NpOI (space group P4/nmm), sheet, 2 layers by r2SCAN+D3(BJ) → cleavage energy 0.34 J m⁻²
LiScI$_{4}$ (space group C2/m, monoclinic), sheet, 4-layer stack by HSE06+D3 → cleavage energy 0.14 J m⁻²
Hf$_{2}$TaSe$_{3}$Te$_{3}$ (space group Cm, monoclinic), sheet, 2-layer stack by rVV10 → cleavage energy 0.42 J m⁻²
Ca$_{2}$CdI$_{6}$ (space group C2/m, monoclinic), sheet, 3-layer stack by r2SCAN+D3(BJ)-ATM → cleavage energy 0.15 J m⁻²
NiCuS$_{4}$ (space group C2/c, monoclinic), sheet, 1 monolayer by rVV10 → cleavage energy 0.35 J m⁻²
PoSbBr (space group P3m1), sheet, 3 layers by LDA → cleavage energy 0.59 J m⁻²
MgGa$_{2}$Te$_{4}$ (space group R-3m, rhombohedral), sheet, 1 monolayer by rVV10 → cleavage energy 0.33 J m⁻²
PtS$_{2}$ (space group P6$_{3}$mc, hexagonal), sheet, 2-layer stack by r2SCAN+D3(BJ) → cleavage energy 0.43 J m⁻²
CrGe$_{2}$F$_{6}$ (space group P-1, triclinic), sheet, 2-layer stack by r2SCAN+rVV10 → cleavage energy 0.22 J m⁻²
NbMoSe$_{3}$Te (space group Pmn2$_{1}$, orthorhombic), sheet, 2-layer stack by rVV10 → cleavage energy 0.51 J m⁻²
C$_{3}$NH$_{5}$Br (space group P-1, triclinic), sheet, 1 monolayer by r2SCAN+rVV10 → cleavage energy 0.31 J m⁻²
ZrTeS$_{4}$ (space group P2/m, monoclinic), sheet, 3-layer stack by MACE-MPA-0+D3(BJ) (machine-learned potential) → cleavage energy 0.27 J m⁻²